Calculated properties

HSE06 with spin–orbit coupling predicts that n-type conduction in Na2ZnGe (space group #63) has a highest power factor over relaxation time (with a coefficient of at least 100 microvolt per K, 600 K) of 26 ×10¹⁰ W/(m K² s).
r²SCAN gives SrAlTcO5 (space group #15) a formation energy of -2.6 eV/atom.
HSE06+BSE gives Cs2BiOF5 (space group #107) a binding energy of the lowest direct exciton of 3.343 eV.
r²SCAN+rVV10 gives KHoS2(10-14) grown on ZnSnAs2(110) a work of separation of 0.52 J/m², a shortest distance across of 2.49 Å and an interface dipole of -1.13 eV.
r²SCAN+rVV10 gives Cs3Ag2CdCl9 (space group #164) a field gradient Vzz (Ag) of -0.24 ×10²¹ V/m², a field gradient's asymmetry (Ag) of 0.00, a field gradient Vzz (Cd) of -0.51 ×10²¹ V/m² and a field gradient's asymmetry (Cd) of 0.00.
r²SCAN gives the (10-10) surface of LaAuGe (space group #186) (terminated by Au (out of AuGe) over Ge (out of AuGe) and 2 La) a work function of 3.9 eV.
r²SCAN predicts that Cm3Si2S8I (space group #15) has an energy above hull of 0.0 meV/atom, a cohesive energy of 4.84 eV/atom, a density of 5.96 g/cm³, a net moment of 7 μB per formula unit and a formation energy with spin-orbit coupling of -1.565 eV/atom.
r²SCAN+U predicts that Ni2Rh3O8 (space group #12) has a mean Bader basin volume (Ni) of 9.7 Å³, a mean Bader basin volume (Rh) of 10.9 Å³ and a mean Bader basin volume (O) of 11.2 Å³.
r²SCAN+rVV10 gives PbIrCl6 (space group #2) a Curie Weiss temperature of 28 K.
r²SCAN with spin–orbit coupling predicts that n-type conduction in trizinc diborate (space group #2) has a Seebeck coefficient at 900 K (doping 1e+18 per cm³) of -535 μV/K, a Seebeck coefficient at 900 K (doping 1e+19 per cm³) of -339 μV/K and a Seebeck coefficient at 900 K (doping 1e+20 per cm³) of -158 μV/K.
HSE06 with spin–orbit coupling gives n-type conduction in BaLa2PtO5 (space group #127) a Seebeck coefficient at 600 K (doping 1e+18 per cm³) of -593 μV/K, a Seebeck coefficient at 600 K (doping 1e+19 per cm³) of -396 μV/K, a Seebeck coefficient at 600 K (doping 1e+20 per cm³) of -207 μV/K and a Seebeck coefficient at 600 K (doping 1e+21 per cm³) of -72 μV/K.
r²SCAN predicts that Au5Al4 (space group Immm) (remark: metallic, and in good metals electrons carry most of the heat) has a bulk over shear modulus of 3.71, a longitudinal sound speed of 3.76 km/s, a transverse sound speed of 1.67 km/s, a mean sound speed of 1.89 km/s, a Debye temperature of 221 K and a minimum lattice thermal conductivity of 0.61 W/(m K).